Calculated properties

| crystal | symmetry | functional | remark | electronic thermal conductivity by Wiedemann Franz at 300 K [W/(m K)] | bulk over shear modulus | longitudinal sound speed [km/s] | transverse sound speed [km/s] | mean sound speed [km/s] | Debye temperature [K] | minimum lattice thermal conductivity [W/(m K)] |
|---|---|---|---|---|---|---|---|---|---|---|
| Sc3As2Se | Immm | r2SCAN | metallic, and in good metals electrons carry most of the heat | 44 | 1.45 | 5.94 | 3.57 | 3.94 | 429 | 0.97 |